{"compound": "monoclinic Sr2GaSn", "space_group": "P2_1/m, No. 11", "method": "r²SCAN", "conventional cell volume [Å³]": 263.9, "number of atoms in the cell": 8}
{"compound": "orthorhombic Cs2Mn2CrSe4", "space_group": "Ibam, No. 72", "method": "HSE", "cell volume (Z = 4) [Å³]": 1115}
{"compound": "monoclinic Ta3NbPt", "space_group": "Cm, No. 8", "method": "r²SCAN", "volume of the conventional unit cell (10 atoms) [Å³]": 173.8}
{"compound": "orthorhombic Ir2CdAl", "space_group": "Cmmm, No. 65", "method": "r²SCAN", "unit cell volume [Å³]": 119.7, "number of atoms in the cell": 8, "volume per atom [Å³]": 14.97}
{"compound": "tetragonal TbCo2B2", "space_group": "I4/mmm, No. 139", "method": "r²SCAN", "volume of the unit cell [Å³]": 117.9, "number of atoms in the cell": 10, "volume per atom [Å³]": 11.79}
{"compound": "trigonal niobium hemicarbide (Nb2C)", "space_group": "P-3m1, No. 164", "method": "r2SCAN+rVV10", "unit cell volume [Å³]": 42.12, "number of atoms in the cell": 3}
{"compound": "L12 TiCo3", "space_group": "Pm-3m", "method": "r²SCAN", "remark": "doubtful", "conventional cell volume (4 atoms) [Å³]": 46.13}
{"compound": "CaIn4I6", "space_group": "P4/mnc", "method": "r2SCAN+rVV10", "cell volume V [Å³]": 814.2, "number of atoms in the cell": 22, "volume per atom [Å³]": 37.01}
{"compound": "Ba5In", "space_group": "P4/mmm", "method": "GGA-PBEsol", "cell volume (Z = 1) [Å³]": 305.9}
{"compound": "tetragonal BeIn2Te4", "space_group": "I-42m, No. 121", "method": "GGA-PBE", "unit cell volume [Å³]": 527.7, "number of formula units Z": 2, "volume per atom [Å³]": 37.69}
{"compound": "tetragonal lithium tetrachlorogallate (LiGaCl4)", "space_group": "I-4, No. 82", "method": "vdW-DF", "remark": "doubtful: it relaxed to a cell whose proportions differ from the given one's by over 8%", "unit cell volume (12 atoms) [Å³]": 334.9, "volume per atom [Å³]": 27.91}
{"compound": "C6H16O4P2", "space_group": "P-1", "method": "r2SCAN+D3(BJ)", "conventional cell volume [Å³]": 242.0, "number of formula units Z": 1}
{"compound": "K2SbO3F", "space_group": "I4mm", "method": "SevenNet-0 (machine-learned potential)", "conventional cell volume [Å³]": 221.0, "number of atoms in the cell": 14}
{"compound": "monoclinic Mg2Co12B7", "space_group": "Pm, No. 6", "method": "r²SCAN", "unit-cell volume (21 atoms) [Å³]": 196.8}
{"compound": "tetragonal SrCa2Al", "space_group": "P4/mmm, No. 123", "method": "HSE", "volume of the unit cell (4 atoms) [Å³]": 149.5, "volume per atom [Å³]": 37.37}
{"compound": "monoclinic Sr2YPdO6", "space_group": "P2_1/c, No. 14", "method": "r²SCAN", "volume of the conventional unit cell [Å³]": 273.6, "number of atoms in the cell": 20}
{"compound": "tetragonal BaMgSbH", "space_group": "P4/nmm, No. 129", "method": "PET-OMat-S (machine-learned potential)", "unit cell volume [Å³]": 207.9, "number of formula units Z": 2}
{"compound": "tetragonal Rb4OBr2", "space_group": "I4/mmm, No. 139", "method": "r²SCAN", "cell volume [Å³]": 512.8, "number of atoms in the cell": 14}
{"compound": "tetragonal HfRu2Si2", "space_group": "I4/mmm, No. 139", "method": "r2SCAN+SOC", "unit-cell volume [Å³]": 153.2, "number of atoms in the cell": 10}
{"compound": "monoclinic terbium orthoniobate (TbNbO4)", "space_group": "C2/c, No. 15", "method": "r²SCAN", "unit cell volume (Z = 4) [Å³]": 297.8}
{"compound": "orthorhombic Na2AgAs", "space_group": "Cmcm, No. 63", "method": "GGA-PBEsol", "volume of the unit cell [Å³]": 358.8, "number of formula units Z": 4}
{"compound": "monoclinic LiCrGe2O6", "space_group": "C2/c, No. 15", "method": "rigid-ion Morse (force field)", "unit cell volume (Z = 4) [Å³]": 462.9}
{"compound": "cubic ordered BaSe0.25S0.75", "space_group": "Pm-3m, No. 221", "method": "GGA-PBE", "cell volume [Å³]": 273.1, "number of atoms in the cell": 8}
{"compound": "trigonal Zr3NbMg2C2", "space_group": "P3m1, No. 156", "method": "HSE", "volume of the unit cell [Å³]": 145.1, "number of atoms in the cell": 8}
{"compound": "tetragonal AgCuAl2S4", "space_group": "I-42m, No. 121", "method": "r2SCAN+D3(BJ)", "volume of the unit cell [Å³]": 310.3, "number of atoms in the cell": 16}
{"compound": "SbSI", "space_group": "Pnma", "method": "r²SCAN", "unit cell volume (12 atoms) [Å³]": 382.3}
{"compound": "PbCd2ZnSe4", "space_group": "Cm", "method": "r²SCAN", "unit cell volume (Z = 2) [Å³]": 462.0}
{"compound": "tetragonal MnFe2Si", "space_group": "P4/mmm, No. 123", "method": "GGA-PBEsol", "unit-cell volume [Å³]": 42.26, "number of atoms in the cell": 4}
{"compound": "orthorhombic tridymite (silicon(IV) oxide)", "space_group": "C222_1, No. 20", "method": "non-SCC DFTB (tight binding)", "unit cell volume (Z = 8) [Å³]": 333.8}
{"compound": "trigonal In2AlP3", "space_group": "P3m1, No. 156", "method": "PBE+D3(BJ)", "volume of the unit cell [Å³]": 142.7, "number of formula units Z": 1}
{"compound": "B1 carborundum", "method": "DFT-LDA", "unit cell volume (8 atoms) [Å³]": 64.75}
{"compound": "orthorhombic NaPb3Te4", "space_group": "Cmmm, No. 65", "method": "r2SCAN+rVV10", "unit cell volume [Å³]": 525.4, "number of atoms in the cell": 16}